DFT results

compound & space group & theory & result & experimental value \\
\hline
K2MgUTe4 & P2/m & r2SCAN+rVV10 & energy above the convex hull 18 meV/atom; cohesive energy 3.62 eV per atom; electronic DOS g(E_F) 0.28 per eV per atom; unrenormalised electronic heat capacity coefficient 5.28 mJ/(mol K²); ρ 5.16 g/cm³; SOC-corrected formation energy -1.158 eV per atom & - \\
Ba₄InPd₃ & Pmm2, #25 & DFT (r2SCAN) & energy above the convex hull 52 meV/atom; cohesive energy 3.39 eV per atom; electronic DOS g(E_F) 0.57 per eV per atom; unrenormalised electronic heat capacity coefficient 10.80 mJ/(mol K²); ρ 6.10 g/cm³ & - \\
Ca₃O₆Sb & R3̄, #148 & DFT (r2SCAN) & energy above the convex hull 56 meV/atom; cohesive energy 5.12 eV per atom; electronic DOS g(E_F) 0.69 per eV per atom; unrenormalised electronic heat capacity coefficient 16.2 mJ/(mol K²); ρ 3.90 g/cm³; SOC-corrected formation energy -2.528 eV per atom & - \\
La2TiRh4P3 & P-4m2 & DFT (r2SCAN) & energy above the convex hull 84 meV/atom; cohesive energy 5.63 eV per atom; electronic DOS g(E_F) 0.61 per eV per atom; unrenormalised electronic heat capacity coefficient 14.4 mJ/(mol K²); ρ 7.99 g/cm³ & - \\
Ge₄Mn₆ScSn₂ & P6/mmm, #191 & DFT (r2SCAN) & energy above the convex hull 63 meV/atom; cohesive energy 3.71 eV per atom; electronic DOS g(E_F) 0.37 per eV per atom; unrenormalised electronic heat capacity coefficient 11.3 mJ/(mol K²); ρ 7.50 g/cm³; SOC-corrected formation energy -0.214 eV per atom & - \\
Ag₃As (silver arsenide) & Pm3̄m, #221 & DFT (r2SCAN) & energy above the convex hull 97 meV/atom; cohesive energy 2.77 eV per atom; electronic DOS g(E_F) 0.30 per eV per atom; unrenormalised electronic heat capacity coefficient 2.84 mJ/(mol K²); ρ 9.38 g/cm³ & - \\
Ba7Au5 & C2/m & DFT (r2SCAN) & energy above the convex hull 14 meV/atom; cohesive energy 3.28 eV per atom; electronic DOS g(E_F) 0.64 per eV per atom; unrenormalised electronic heat capacity coefficient 18.2 mJ/(mol K²); ρ 6.62 g/cm³; SOC-corrected formation energy -0.659 eV per atom & - \\
CoF₂I & C2/m, #12 & r2SCAN+U+rVV10 & energy above the convex hull 161 meV/atom; electronic DOS g(E_F) 0.14 per eV per atom; unrenormalised electronic heat capacity coefficient 1.32 mJ/(mol K²); ρ 5.20 g/cm³; SOC-corrected formation energy -1.596 eV per atom & - \\
beta-ditantalum hydride (Ta2H) & - & DFT (r2SCAN) & energy above the convex hull 0.0 meV/atom; cohesive energy 6.27 eV per atom; electronic DOS g(E_F) 0.48 per eV per atom; unrenormalised electronic heat capacity coefficient 3.39 mJ/(mol K²); ρ 15.58 g/cm³; SOC-corrected formation energy -0.194 eV per atom & Ta2H (phase not stated): formation enthalpy -32.6 kJ/mol (single crystal, 298 K) \\
CuFeNiRh & F4̄3m, #216 & DFT (r2SCAN) & energy above the convex hull 61 meV/atom; cohesive energy 4.74 eV per atom; electronic DOS g(E_F) 0.33 per eV per atom; unrenormalised electronic heat capacity coefficient 3.16 mJ/(mol K²); ρ 9.61 g/cm³ & - \\
Al₂InPd₃ & P4/mmm, #123 & DFT (r2SCAN) & energy above the convex hull 17 meV/atom; cohesive energy 4.44 eV per atom; electronic DOS g(E_F) 0.25 per eV per atom; unrenormalised electronic heat capacity coefficient 3.60 mJ/(mol K²); ρ 8.83 g/cm³ & - \\
Nb2MoAl & P4/mmm & DFT (r2SCAN) & energy above the convex hull 98 meV/atom; cohesive energy 5.71 eV per atom; electronic DOS g(E_F) 0.71 per eV per atom; unrenormalised electronic heat capacity coefficient 6.64 mJ/(mol K²); ρ 7.61 g/cm³ & - \\
NiTe₃TlU & Cmcm, #63 & r2SCAN+rVV10 & energy above the convex hull 44 meV/atom; cohesive energy 4.06 eV per atom; electronic DOS g(E_F) 0.35 per eV per atom; unrenormalised electronic heat capacity coefficient 4.92 mJ/(mol K²); ρ 8.17 g/cm³; SOC-corrected formation energy -0.580 eV per atom & - \\
CuMg₂Sc₃ & P4/mmm, #123 & DFT (r2SCAN) & energy above the convex hull 14 meV/atom; cohesive energy 3.34 eV per atom; electronic DOS g(E_F) 0.64 per eV per atom; unrenormalised electronic heat capacity coefficient 9.06 mJ/(mol K²); ρ 3.20 g/cm³ & - \\
Au₇Pd & Fm3̄m, #225 & DFT (r2SCAN) & energy above the convex hull 3 meV/atom; cohesive energy 3.55 eV per atom; electronic DOS g(E_F) 0.28 per eV per atom; unrenormalised electronic heat capacity coefficient 5.28 mJ/(mol K²); ρ 17.95 g/cm³; SOC-corrected formation energy -0.050 eV per atom & - \\
CePtSn & P-62m & DFT (r2SCAN) & energy above the convex hull 0.0 meV/atom; cohesive energy 5.42 eV per atom; electronic DOS g(E_F) 0.32 per eV per atom; unrenormalised electronic heat capacity coefficient 2.25 mJ/(mol K²); ρ 10.81 g/cm³; SOC-corrected formation energy -1.098 eV per atom & - \\
In₂PtY & Cmcm, #63 & DFT (r2SCAN) & energy above the convex hull 0.0 meV/atom; cohesive energy 4.54 eV per atom; electronic DOS g(E_F) 0.36 per eV per atom; unrenormalised electronic heat capacity coefficient 3.44 mJ/(mol K²); ρ 9.70 g/cm³; SOC-corrected formation energy -0.881 eV per atom & - \\
AuS₈Sn₃Tl₂ & R3m, #160 & r2SCAN+rVV10 & energy above the convex hull 115 meV/atom; cohesive energy 3.46 eV per atom; electronic DOS g(E_F) 0.33 per eV per atom; unrenormalised electronic heat capacity coefficient 10.8 mJ/(mol K²); ρ 5.23 g/cm³; SOC-corrected formation energy -0.324 eV per atom & - \\
AgGaSr₂ & P2₁/m, #11 & DFT (r2SCAN) & energy above the convex hull 46 meV/atom; cohesive energy 2.67 eV per atom; electronic DOS g(E_F) 0.55 per eV per atom; unrenormalised electronic heat capacity coefficient 5.16 mJ/(mol K²); ρ 4.64 g/cm³ & - \\
In₄MgNi & I4/mcm, #140 & DFT (r2SCAN) & energy above the convex hull 34 meV/atom; cohesive energy 2.78 eV per atom; electronic DOS g(E_F) 0.39 per eV per atom; unrenormalised electronic heat capacity coefficient 5.58 mJ/(mol K²); ρ 7.08 g/cm³ & - \\
As₃Ca₂CoNi₂ & Immm, #71 & DFT (r2SCAN) & energy above the convex hull 41 meV/atom; cohesive energy 4.09 eV per atom; electronic DOS g(E_F) 0.49 per eV per atom; unrenormalised electronic heat capacity coefficient 9.20 mJ/(mol K²); ρ 5.82 g/cm³ & - \\
LaMg₁₁ & I4₁/amd, #141 & DFT (r2SCAN) & energy above the convex hull 26 meV/atom; cohesive energy 1.94 eV per atom; electronic DOS g(E_F) 0.38 per eV per atom; unrenormalised electronic heat capacity coefficient 10.9 mJ/(mol K²); ρ 2.30 g/cm³ & - \\
Sc6GeTe3S2 & C2/m & DFT (r2SCAN) & energy above the convex hull 30 meV/atom; cohesive energy 4.94 eV per atom; electronic DOS g(E_F) 0.49 per eV per atom; unrenormalised electronic heat capacity coefficient 13.8 mJ/(mol K²); ρ 4.97 g/cm³; SOC-corrected formation energy -1.540 eV per atom & - \\
As₆FeIr & C2/m, #12 & DFT (r2SCAN) & energy above the convex hull 14 meV/atom; cohesive energy 3.91 eV per atom; electronic DOS g(E_F) 0.03 per eV per atom; unrenormalised electronic heat capacity coefficient 0.56 mJ/(mol K²); ρ 7.77 g/cm³; SOC-corrected formation energy -0.281 eV per atom & - \\